LaSb3Te6 (P21/m), N on Te's site, site 2e at 0.6 0.25 0.92; HSE; acceptor level (0/-) above Ev: 0.00 eV; acceptor level (0/-) below Ec: 0.83 eV
orthorhombic CsHoCdTe3 (Cmcm, No. 63), antisite cadmium on the cesium sublattice; r²SCAN+rVV10 with HSE06 band edges (remark: 4f levels left out); acceptor level (0/-) above Ev: 0.90 eV; acceptor level (0/-) below Ec: 1.29 eV
monoclinic Ca3Ga2N4 (C2/c, No. 15), substitutional carbon on the nitrogen site, at (0.12, 0.33, 0.02), Wyckoff 8f; HSE; acceptor level (0/-) above Ev: 1.09 eV; acceptor level (0/-) below Ec: 2.09 eV
ThNF (R-3m), F vacancy; r²SCAN with HSE06 band edges; donor level (+/0) above Ev: 2.01 eV; donor level (+/0) below Ec: 1.27 eV; acceptor level (0/-) above Ev: 2.88 eV; acceptor level (0/-) below Ec: 0.41 eV
orthorhombic Ca3AlP3 (Pnma, No. 62), vacancy on the aluminum sublattice; HSE; triple donor level (3+/2+) above Ev: 0.45 eV; triple donor level (3+/2+) below Ec: 1.11 eV; double donor level (2+/+) above Ev: 0.56 eV; double donor level (2+/+) below Ec: 1.00 eV; transition level (+/2-) above Ev: 0.68 eV; transition level (+/2-) below Ec: 0.88 eV
2H-molybdenum disulfide (P6_3/mmc, No. 194), substitutional neodymium on the molybdenum site; HSE (remark: further charges may be stable; The perfect crystal gains by a distortion that a defect or a carrier set off in another calculation, so it is probably unstable at 0 K, and these numbers are for the undistorted form; 4f levels left out); acceptor level (0/-) above Ev: 0.08 eV; acceptor level (0/-) below Ec: 1.26 eV
monoclinic barium hexachloroplatinate (BaPtCl6) (C2/c, No. 15), substitutional sodium on the barium site; r²SCAN+rVV10 with HSE06 band edges (remark: further charges may be stable); acceptor level (0/-) above Ev: 1.06 eV; acceptor level (0/-) below Ec: 2.04 eV
rhombohedral TlLuTe2 (R-3m, No. 166), vacancy on the thallium sublattice; r²SCAN+rVV10 with HSE06 band edges (remark: Its formation energy is below zero at every Fermi level, so either the crystal takes up this defect in bulk, or a competing phase that would limit it isn't listed); acceptor level (0/-) above Ev: 0.01 eV; acceptor level (0/-) below Ec: 0.95 eV